Simulation summary

With HSE06, we obtain for ordered Na0.5Li1.5BF5 (C2/m, monoclinic) (remark: doubtful: two programs disagree under PBEsol) a lattice constant c of 5.585 Å.